double perovskite Sr2AlTaO6 (Fm-3m), +1% uniaxial strain along [110] by HSE06+BSE → binding energy E_bind of the lowest momentum-direct exciton 0.718 eV, reflectance (589 nm) 13.85 %, index of refraction at 589 nm 2.186
BNbO4 (F-43m), (001) biaxial strain, ε = -1% by HSE06+BSE → binding energy E_bind of the lowest momentum-direct exciton 2.100 eV, energy of the lowest optically active exciton 4.465 eV, n at 589 nm including e–h interaction 1.765